trigonal CsZr$_{3}$F$_{13}$(20$\bar{2}$1) surface (P$\bar{3}$m1) by r2SCAN (remark: perhaps lowered by a distortion) => γ$_{surf}$ 0.26 J/m2
orthorhombic NaCaBiO$_{4}$(101) surface (Imma) by r2SCAN => γ$_{surf}$ 0.77 J/m2
CsAsCl4 (Pbcm), (111) surface by r2SCAN => γ$_{surf}$ 0.08 J/m2
monoclinic BaYAlTiO$_{6}$(111) surface (Pc) by r2SCAN => γ$_{surf}$ 1.22 J/m2
hexagonal ZnMoN$_{2}$(10$\bar{1}$5) surface (P6$_{3}$mc) by r2SCAN+rVV10 => γ$_{surf}$ 2.52 J/m2
tetragonal Ba$_{3}$PbMgUO$_{9}$(210) surface (P4/nmm) by r2SCAN => γ$_{surf}$ 1.00 J/m2
hexagonal PF$_{5}$(20$\bar{2}$1) surface (P6$_{3}$/mmc) by r2SCAN+rVV10 => γ$_{surf}$ 0.11 J/m2
Nb5Si3 (I4/mcm), (101) surface by r2SCAN => γ$_{surf}$ 2.27 J/m2
CoAgCu4 (P4mm), (110) surface, 3.7 Å film by r2SCAN => γ$_{surf}$ 1.56 J/m2
monoclinic TaMo(010) surface (C2/m), 9.0 Å film by HSE06 (remark: doubtful: it includes the strain energy of another functional's geometry) => γ$_{surf}$ 3.01 J/m2
tetragonal Mn$_{2}$Al(105) surface (I4/mmm) by r2SCAN => γ$_{surf}$ 1.75 J/m2
pyrite-type GeN$_{2}$(100) surface by r2SCAN => γ$_{surf}$ 1.89 J/m2
tetragonal RbAlF$_{4}$(101) surface (P4/mbm), top layer a half-occupied layer of F, then a half-occupied layer of F, RbAl, 2 F, 2 F and RbAl by r2SCAN => γ$_{surf}$ 0.57 J/m2
orthorhombic Mg$_{3}$PdCu(100) surface (Cmcm), 8.9 Å film by r2SCAN => γ$_{surf}$ 1.06 J/m2
monoclinic ordered In$_{0.4}$Al$_{0.6}$As(010) surface (Cm), 8.3 Å film by r2SCAN => γ$_{surf}$ 0.70 J/m2
HgBiAs (C2/m), (010) surface by r2SCAN+rVV10 => γ$_{surf}$ 0.47 J/m2
orthorhombic SmNbN$_{2}$(102) surface (Pnma) by r2SCAN => γ$_{surf}$ 1.77 J/m2
GaAsO4 (C2221), (110) surface, ending in GaO over O by r2SCAN => γ$_{surf}$ 0.83 J/m2
monoclinic Ag$_{6}$Al(001) surface (C2/m), 12.6 Å film by MACE-MPA-0 (machine-learned potential) => γ$_{surf}$ 0.88 J/m2
monoclinic ordered CsHg$_{0.75}$Zn$_{0.25}$In$_{0.5}$Ga$_{0.5}$Te$_{3}$(001) surface (C2/c) by r2SCAN => γ$_{surf}$ 0.15 J/m2
gamma-S$_{3}$O$_{9}$(011) surface by r2SCAN+rVV10 => γ$_{surf}$ 0.13 J/m2
YO(NO3) (Pcca), (010) surface, ending in O over N by r2SCAN+rVV10 => γ$_{surf}$ 0.18 J/m2
HfGe4S6 (P-1), (30-1) surface by r2SCAN+rVV10 => γ$_{surf}$ 0.25 J/m2
tetragonal Co$_{2}$NiGa$_{4}$(110) surface (I4/mmm) by r2SCAN => γ$_{surf}$ 1.30 J/m2